First-principles data

Q: What does HSE give for Al5C3N (P63/mmc)?
A: The conventional cell volume (Z = 2) is 198.9 Å³.

Q: What does PBE+D3(BJ) give for Ga2PAs (P3m1)?
A: The unit cell volume is 87.48 Å³, the number of formula units Z is 1 and the volume per atom is 21.87 Å³.

Task: estimate the revPBE result for Li3Ga2 (R-3m).
Answer: unit-cell volume (hexagonal axes, Z = 3) 239.7 Å³

Task: estimate the r²SCAN result for Ca2NiRhZn (Imm2).
Answer: cell volume V (10 atoms) 194.5 Å³

Q: What does GGA-PBE give for CsMn2SnS6 (Cmcm)?
A: The unit cell volume is 1114 Å³ and the number of atoms in the cell is 40.

Q: What does r²SCAN+rVV10 give for Ta3CuAu2Zn6 (Cmmm)?
A: The unit cell volume is 360.5 Å³ and the number of formula units Z is 2.

Q: What does GGA-PBEsol give for Al2InAs3 (Cmc2_1)?
A: The unit-cell volume (24 atoms) is 585.7 Å³.

Q: What does PET-OMAD-S (machine-learned potential) give for TaNbGa6 (C2/m)?
A: The conventional cell volume is 246.8 Å³, the number of atoms in the cell is 16 and the volume per atom is 15.42 Å³.

Q: What does r²SCAN give for Mg2CuAu4Sn (R-3m)?
A: The unit cell volume (hexagonal axes, Z = 3) is 421.2 Å³.

Task: estimate the PBEsol+U result for B2 ScAl.
Answer: conventional cell volume 37.46 Å³ and number of atoms in the cell 2

Task: estimate the r²SCAN result for YMo2Al4 (I4/mmm).
Answer: unit cell volume (14 atoms) 240.8 Å³

Q: What does r²SCAN+rVV10 give for NaMg3AlS5 (Cm)?
A: The unit cell volume is 349.8 Å³ and the number of formula units Z is 2.

Q: What does DFT-LDA give for SnSb2Te4 (R-3m)?
A: The conventional cell volume (hexagonal axes) is 656.2 Å³ and the number of formula units Z is 3.

Task: estimate the LDA+U result for BaSrTi2O6 (P4/mmm).
Answer: unit cell volume 120.6 Å³, number of atoms in the cell 10 and volume per atom 12.06 Å³

Task: estimate the r²SCAN result for Cs2KIrH6 (Fm-3m).
Answer: unit cell volume (40 atoms) 692.5 Å³

Q: What does HSE give for TiVMoGa4 (I-4m2)?
A: The conventional cell volume (Z = 2) is 211.7 Å³ and the volume per atom is 15.12 Å³.

Task: estimate the MACE-MPA-0 (machine-learned potential) result for In4NAs2Sb (R3m).
Answer: unit cell volume (hexagonal axes, Z = 3) 657.2 Å³ and volume per atom 27.38 Å³

Task: estimate the HSE result for Cs2MgSnSe4 (I-42m).
Answer: unit cell volume (16 atoms) 542.7 Å³

Task: estimate the HSE result for double perovskite Cs2TlAgBr6.
Answer: volume of the unit cell 1416 Å³ and number of atoms in the cell 40

Task: estimate the PET-MAD-S 1.6 (machine-learned potential) result for CsRbCu2F6 (I422).
Answer: unit-cell volume 306.1 Å³ and number of formula units Z 2

Q: What does r²SCAN give for SrMo2O6 (P21/m)?
A: The conventional cell volume is 261.2 Å³, the number of atoms in the cell is 18 and the volume per atom is 14.51 Å³.

Task: estimate the r²SCAN result for Cs2S2O6 (P6_3mc).
Answer: unit cell volume 406.8 Å³ and number of atoms in the cell 20

Task: estimate the vdW-DF result for RbNaS (P4/nmm).
Answer: cell volume (Z = 2) 178.2 Å³

Q: What does r²SCAN give for ZnAl4P4S (R3m)?
A: The unit cell volume (hexagonal axes) is 611.3 Å³ and the number of atoms in the cell is 30.

Q: What does r²SCAN give for BiPt3Se5 (P31c)?
A: The unit cell volume (Z = 2) is 398.0 Å³.

Q: What does GGA-PBEsol give for FeMnPtAu5 (Pmm2)?
A: The unit cell volume is 126.4 Å³, the number of formula units Z is 1 and the volume per atom is 15.80 Å³.

Q: What does r²SCAN+U give for LiMn2O4 (P2/m)?
A: The conventional cell volume is 66.78 Å³, the number of atoms in the cell is 7 and the volume per atom is 9.540 Å³.

Task: estimate the r²SCAN result for Ba5Bi5O13 (C2).
Answer: conventional cell volume (Z = 4) 1684 Å³

Task: estimate the GGA-PBEsol result for Sc4Al3N7 (R-3m).
Answer: cell volume V (hexagonal axes) 418.5 Å³ and number of atoms in the cell 42

Task: estimate the r²SCAN result for HgI2 (I-43m).
Answer: volume of the conventional unit cell (36 atoms) 2035 Å³

Q: What does r²SCAN give for Ni2RhAl3 (P4/mmm)?
A: The unit-cell volume (6 atoms) is 73.62 Å³.

Task: estimate the r²SCAN+rVV10 result for rocksalt HfN (Fm-3m).
Answer: cell volume 92.03 Å³ and number of formula units Z 4